Simulation summary

Task: estimate the r2SCAN meta-GGA result for Heusler TiFe₂Sn (sheared by +3.6% between the [001] and [110] axes).
Answer: lowest zone-centre optic mode frequency (negative when imaginary) 232.0 cm^-1

Q: What does PET-OMat-S (machine-learned potential) give for Ag4Zn2Ga [Cmmm]?
A: The lowest zone-centre optic mode frequency (negative when imaginary) is 50.99 cm^-1.

Q: What does r2SCAN meta-GGA give for La₃Zn₂Ga [P4/mmm] (biaxial ε∥ = -1.5%, (100) plane)?
A: The lowest zone-centre optic mode frequency (negative when imaginary) is 58.19 cm^-1.

Q: What does HSE06 hybrid DFT give for Al2In2PAsSb2 [Fmm2] (-2% uniaxial strain along [100])?
A: The lowest zone-centre optic mode frequency (negative when imaginary) is 63.85 cm^-1.

Task: estimate the r2SCAN meta-GGA result for CdInGaTe2S2 [P1] (on the lattice of ZnInGaTe2S2).
Answer: lowest zone-centre optic mode frequency (negative when imaginary) 56.10 cm^-1, ε∞ (isotropic average) 7.454 and mean long-wavelength refractive index 2.730

Task: estimate the DFT (PBEsol) result for CaMg₃Zn [I4mm].
Answer: lowest zone-centre optic mode frequency (negative when imaginary) 111.5 cm^-1

Q: What does AM05 give for Li8Zn [I4/mmm]?
A: The lowest zone-centre optic mode frequency (negative when imaginary) is 123.7 cm^-1.

Task: estimate the r2SCAN meta-GGA result for Y₆C₃Se₂S [C2/m].
Answer: lowest zone-centre optic mode frequency (negative when imaginary) 122.4 cm^-1

Q: What does HSE06+D3(BJ) give for ordered WSe₁.₅Te₀.₅ [P6̄m2]?
A: The lowest zone-centre optic mode frequency (negative when imaginary) is 21.96 cm^-1.

Task: estimate the HSE06 hybrid DFT result for Sc₃Ga₂Al₂N₇ [R3̄m].
Answer: lowest zone-centre optic mode frequency (negative when imaginary) 85.40 cm^-1

Q: What does DFT (PBEsol) give for Tl₃VSe₄ [I4̄3m]?
A: The lowest zone-centre optic mode frequency (negative when imaginary) is 29.95 cm^-1, the ε∞ (isotropic average) is 10.09, the mean long-wavelength refractive index is 3.176 and the birefringence (ne − no) is 0.000.

Task: estimate the DFT (PBEsol) result for InAl₂NAs₂ [P3m1].
Answer: lowest zone-centre optic mode frequency (negative when imaginary) 51.94 cm^-1